hexagonal Hf5 Si3 (10-11) (P6$_3$/mcm), Si-terminated, with Hf beneath; r2SCAN meta-GGA; work function φ: 3.6 eV
hexagonal Co3 Ru1 (11-20) (P-6m2), 3.8 Å film; HSE06 hybrid DFT (remark: doubtful); work function φ: 4.4 eV
Mn2Al (I4/mmm), (105) surface; r2SCAN meta-GGA; work function φ: 4.3 eV
tetragonal Ga2 In1 Y2 (2 1 1) (P4/mbm); r2SCAN meta-GGA; work function φ: 3.9 eV
hexagonal C3 Mo2 Tc2 (10-11) (P6$_3$/mmc); DFT (PBEsol); work function φ: 4.9 eV
tetragonal Ca1 Ge2 Pd1 Pt1 (1 0 1) (P4/nmm), PdGe-terminated, with PtGe beneath; r2SCAN meta-GGA; work function φ: 4.8 eV
tetragonal Br6 Tl2 W1 (1 0 1) (I4/m), 11.7 Å film; DFT (PBEsol); work function φ: 4.6 eV
Y2CuSe (Cmcm), (100) surface, 7.7 Å film; r2SCAN meta-GGA; work function φ: 2.8 eV
orthorhombic Co2 Sc7 Se2 (0 1 0) (Imm2), 13.8 Å film; DFT (PBEsol); work function φ: 3.8 eV
PaTe5 (Cmcm), (010) surface; r²SCAN+rVV10; work function φ: 4.6 eV
monoclinic Ga2 La5 (1 0 0) (C2/c), 8.0 Å film; vdW-DF-cx; work function φ: 1.6 eV
tetragonal Pt4 Sn1 (1 1 0) (I4/m), 8.9 Å film; r²SCAN+SOC; work function φ: 4.9 eV